First-principles data

Formula & Space group & Functional & Result \\
\hline
CaZr2N2 & No. 166 & DFT-r2SCAN & conventional cell volume (hexagonal axes) 236.0 Å³; number of atoms in the cell 15 \\
Rh2CuAl3 & No. 164 & PET-OMat-S (machine-learned potential) & unit cell volume (6 atoms) 81.01 Å³ \\
LiYRhBi & No. 216 & DFT-r2SCAN & volume of the unit cell 306.5 Å³; number of formula units Z 4 \\
Fe4Co3Ni & Cmmm & DFT-r2SCAN & cell volume V (Z = 2) 182.9 Å³ \\
AlPb2NbO6 & No. 38 & MACE-MPA-0 (machine-learned potential) & unit cell volume (Z = 2) 260.0 Å³ \\
Mn3Ni2IrSi6 & C2/m & DFT-PBEsol & conventional cell volume 266.6 Å³; number of atoms in the cell 24; volume per atom 11.11 Å³ \\
RbCdIrIBr3Cl2 & No. 1 & DFT-r2SCAN & cell volume (9 atoms) 305.3 Å³ \\
TiCo4Al3 & No. 139 & DFT-PBEsol & unit cell volume 185.5 Å³; number of atoms in the cell 16 \\
GeSi4C5 & Cm & GFN1-xTB (tight binding) & cell volume V 229.2 Å³; number of atoms in the cell 20 \\
Ti2CoNi & No. 139 & PET-OMat-S (machine-learned potential) & conventional cell volume 215.0 Å³; number of formula units Z 4; volume per atom 13.44 Å³ \\
VTi2SiC4 & No. 156 & AM05 & unit cell volume 93.87 Å³; number of formula units Z 1; volume per atom 11.73 Å³ \\
Ca3S2Se & No. 164 & DFT-r2SCAN & unit cell volume (Z = 1) 145.1 Å³ \\
ordered TiRhSb0.75As0.25 & No. 215 & LAK & volume of the unit cell 228.8 Å³; number of atoms in the cell 12 \\
Zr2TcOs & No. 225 & DFT-r2SCAN & unit cell volume (16 atoms) 280.3 Å³; volume per atom 17.52 Å³ \\
TlGeSbI6 & P312 & DFT-PBEsol & cell volume (9 atoms) 371.9 Å³; volume per atom 41.33 Å³ \\
delafossite PdCoO2 & No. 166 & DFT-PBEsol & unit cell volume (hexagonal axes, Z = 3) 121.3 Å³; volume per atom 10.11 Å³ \\